Computed values

## KCu4MgV3O13 [P2_1/m, No. 11]
DFT (r2SCAN) results
mh* (∥ a): 7.2 mₑ
hole effective mass along the b axis: 45 mₑ